Calculated properties

At the r2SCAN meta-GGA level, Li₂PdCuH (P4/mmm, tetragonal) shows a net magnetization of 0.00 μB per atom.
According to rev-vdW-DF2, Ca₂AgSbTe₄ (Cmmm, orthorhombic) has a net magnetization of 0.00 μB per atom.
At the r2SCAN meta-GGA level, Hg₆In₅ (P4/mmm, tetragonal) shows a net magnetization of 0.00 μB per atom.
According to r2SCAN meta-GGA, Mg₃ZnGaTaO₈ (R3m, rhombohedral) has a net magnetization of 0.00 μB per atom.
According to r2SCAN meta-GGA, BaPb3 (P63/mmc) has a net magnetization of 0.00 μB per atom.
According to DFT (PBE), KBaSb (Pnma) has a net magnetization of 0.00 μB per atom.
At the DFT (PBE) level, ThCu₂P₂ (P3̄m1, trigonal) shows a net magnetization of 0.00 μB per atom.
At the r2SCAN meta-GGA level, RbOH (Cmc21) shows a net magnetization of 0.00 μB per atom.
According to r2SCAN meta-GGA, LaPtAl₂ (Cmcm, orthorhombic) has a net magnetization of 0.00 μB per atom.
According to r2SCAN+rVV10, TmCrTeO₆ (P3̄1c, trigonal) (remark: 4f moments left out) has a net magnetization of 0.00 μB per atom.
According to r2SCAN meta-GGA, Cs2AuF (Pmmm) has a net magnetization of 0.00 μB per atom.
According to r2SCAN meta-GGA, K₄CO₄ (C2/c, monoclinic) has a net magnetization of 0.00 μB per atom.
At the r2SCAN meta-GGA level, CaZn2 (P63/mmc) shows a net magnetization of 0.00 μB per atom.
According to r2SCAN meta-GGA, BaSn₄O₂(BO₃)₂ (C2/c, monoclinic) has a net magnetization of 0.00 μB per atom.
According to r2SCAN+rVV10, RbGeBr₃ (Amm2, orthorhombic) has a net magnetization of 0.00 μB per atom.
According to r2SCAN meta-GGA, Mg₂NbNiB₄ (R3̄m, rhombohedral) has a net magnetization of 0.00 μB per atom.
According to DFT (PBEsol), PtZnGe (Pnma, orthorhombic) has a net magnetization of 0.00 μB per atom.
According to r2SCAN meta-GGA, AgSbTeO₆ (P312, trigonal) has a net magnetization of 0.00 μB per atom.
At the r2SCAN meta-GGA level, K₂Mg(TeO₃)₂ (R3̄m, rhombohedral) shows a net magnetization of 0.00 μB per atom.
At the r2SCAN meta-GGA level, wurtzite CuH shows a net magnetization of 0.00 μB per atom.
At the r2SCAN meta-GGA level, VFe (Cmmm, orthorhombic) shows a net magnetization of 0.71 μB per atom. In the lab, VFe (CuZn type, Pm-3m) shows a saturation moment per atom of 0.49 μB (0 K, ordered state).
According to r2SCAN+rVV10, LaPt (Pmma) has a net magnetization of 0.00 μB per atom.
According to r2SCAN meta-GGA, Tl₂AgCuTe₄ (I4̄, tetragonal) has a net magnetization of 0.00 μB per atom.
At the r2SCAN meta-GGA level, MnSbF₈ (P2₁, monoclinic) (remark: the magnetic order is undecided) shows a net magnetization of 0.40 μB per atom.
According to r2SCAN+U, pyroxmangite (MnSiO₃) (remark: the magnetic order is undecided) has a net magnetization of 0.43 μB per atom.
According to r2SCAN+rVV10, Bi₂VTe₄ (R3̄m, rhombohedral) has a net magnetization of 0.43 μB per atom.
According to HSE06 hybrid DFT, Zn₂PN₃ (Cmc2₁, orthorhombic) has a net magnetization of 0.00 μB per atom.
According to r2SCAN meta-GGA, BaAg2F8 (I422) has a net magnetization of 0.00 μB per atom.
According to r2SCAN+rVV10, Sn(NH₃)Br₂ (Cm, monoclinic) has a net magnetization of 0.00 μB per atom.
At the r2SCAN meta-GGA level, Co3Ni4Cu3 (P3m1) (-1% biaxial strain in the (0001) plane) shows a net magnetization of 0.80 μB per atom.
According to r2SCAN+rVV10, KCu3S2 (C2/m) has a net magnetization of 0.00 μB per atom.
According to r2SCAN meta-GGA, Ba2Ca(BO3)2 (R-3m) has a net magnetization of 0.00 μB per atom.